With r2SCAN, we obtain for strontium magnesium hydride (SrMgH4) (Cmc21, orthorhombic) a spontaneous polarisation of 16.7 μC/cm2, an upper-bound estimate of the polarization reversal barrier Eb of 23.5 meV atom⁻¹, a polar well depth ΔE per atom (upper bound) of 23.5 meV atom⁻¹, an upper bound on the ideal switching field of 28.0 MV/cm and an energy difference ΔE (non-polar reference minus polar structure) of 23.5 meV atom⁻¹.

With r2SCAN+rVV10, we obtain for a SrZn2P2(0001)/SrMg2Bi2(0001) stack a W_sep of 0.860 J m⁻², a shortest interatomic distance across the interface of 2.66 Å and a dipole-induced potential shift at the interface of 0.669 eV.

In the lab, TaS2 (phase not stated) shows a formation enthalpy of -354 kJ/mol (298.15 K). Calculations on TaS2 (Fmm2) (started as Cmm2) with r2SCAN+D3(BJ) yield a ΔEf of -1.27 eV per atom.

Calculations on Sc5Ag4Cd (P4/mmm) with PBEsol yield a ΔEf of -0.31 eV per atom.

Calculations on the Sc-Mg-Ga compound Sc3MgGa (Cmcm, orthorhombic) with r2SCAN yield a main component Vzz of the EFG tensor at Mg of -0.51 ×10²¹ V/m², an electric field gradient asymmetry η at the magnesium nucleus of 0.03, an absolute value of the nuclear quadrupole coupling constant of magnesium of 2.47 MHz, a highest NQR transition frequency for Mg of 0.742 MHz, a main component Vzz of the EFG tensor at Ga of 0.47 ×10²¹ V/m² and an electric field gradient asymmetry η at the gallium nucleus of 0.24.

Calculations on Sr2GeO4 (I4/mmm) (+2% biaxial strain in the (001) plane) with r2SCAN+D3(BJ)-ATM yield a calculated lowest direct bandgap of 3.890 eV.

With HSE06, we obtain for a randomly mixed alloy of Sc2S0.35Se2.65 (Fddd, orthorhombic) a calculated Eg (with SOC) of 1.37 eV, a calculated Eg^dir of 1.51 eV and a calculated bowing constant of the band gap of 0.21 eV.

Calculations on IrPt3B2 (C2/m) with r2SCAN (remark: metallic, and in good metals electrons carry most of the heat) yield a bulk modulus divided by modulus of rigidity of 4.78, a compressional wave velocity of 4.38 km s⁻¹, a transverse speed of sound of 1.77 km s⁻¹, a mean acoustic wave velocity of 2.00 km s⁻¹, a θD of 254 K and a minimum lattice thermal conductivity of 0.80 W/(m K).